Computed values

Si2Ge3C [Imm2]; HSE06; cell volume (Z = 2): 213.9 Å³
Al₂AsGaIn₂Sb₄ [#44]; LDA; unit cell volume: 581.8 Å³; number of formula units Z: 2
AsBa₂C₆ [#166]; r2SCAN+rVV10; conventional cell volume (hexagonal axes): 459.0 Å³; number of atoms in the cell: 27
CaFeOTe [#11]; PBEsol; unit cell volume (Z = 2): 155.0 Å³